With r2SCAN+SOC, we obtain for conduction electrons in triclinic C16H22CdN4O8 (No. 2) a thermopower S with 1e+18 carriers/cm³ at 300 K of -642 uV/K, a thermopower S with 1e+19 carriers/cm³ at 300 K of -444 uV/K, a thermopower S with 1e+20 carriers/cm³ at 300 K of -248 uV/K and a thermopower S with 1e+21 carriers/cm³ at 300 K of -58 uV/K. With r2SCAN+rVV10 with HSE06 band edges, we obtain for a monoclinic strontium metaniobate (011)/monoclinic tantalum oxynitride (111) stack a ΔEv (SrNb2O6 relative to TaON) of -0.825 eV and a ΔEc (SrNb2O6 relative to TaON) of 0.608 eV. Calculations on rhombohedral Na4 Np1 Sb3 Te8 (No. 166) with r2SCAN+rVV10 yield a magnetic moment per atom of 0.00 μB per atom. Calculations on monoclinic Ge1 O4 Sr2 (No. 11) (at 4 GPa) with PET-OMAD-S+D3(BJ) (machine-learned potential) yield a cell volume per atom of 14.1 Å^3/atom. With HSE, we obtain for triclinic C30H28Cl2N4O2Pt (No. 2) a theoretical minimum vertical gap between the valence and conduction bands of 3.61 eV, a theoretical band gap with SOC of 3.37 eV and a theoretical direct band gap with SOC of 3.40 eV. Calculations on tetragonal Fe2 Ir9 Rh1 (No. 123) with r²SCAN yield a maximum local spin magnetic moment μ_spin within a sphere of 3.23 Bohr magnetons. Calculations on Sr2Zn7Si (P-4m2) with r²SCAN yield a 3d-projected electron count per Zn site in the occupied bands of 10, a centre of gravity of the occupied Zn 3d states with respect to the Fermi energy of -7.44 eV, a 3p-projected electron count per Si site in the occupied bands of 4.0 and a centre of gravity of the occupied Si 3p states with respect to the Fermi energy of -2.91 eV. With HSE, we obtain for LiPr2OsO6 (P21/c) (remark: 4f levels left out) a theoretical minimum vertical gap between the valence and conduction bands of 2.41 eV. Calculations on YBi2ScO6 (R3) with r²SCAN yield a frequency of the highest polar LO mode of 636 1/cm. With r²SCAN, we obtain for Ga 2p core-level photoemission in cubic Ga3 Ru1 Y1 (No. 221) (reference: gallium, in space group 64) a binding energy below the Fermi energy of 1116.11 eV, a chemical shift of the core level of -0.29 eV, an initial-state shift of -0.34 eV and a final-state screening contribution to the chemical shift of 0.06 eV. Calculations on trigonal Gd1 I1 Si1 (No. 164) with r2SCAN+rVV10 yield a Gd-site μ_spin magnitude (incl. SOC) of 7.05 Bohr magnetons. Calculations on orthorhombic Ba1 O6 Si2 Sn1 (No. 63) with HSE yield a theoretical electronic band gap of 4.65 eV.